{"formula": "ordered Cs1.5KLi0.5Sb", "sg": "No. 166", "xc": "PBEsol", "remark": "doubtful", "mean clamped-ion dielectric constant": 7.017, "long-wavelength refractive index n∞ averaged over polarisation directions": 2.649}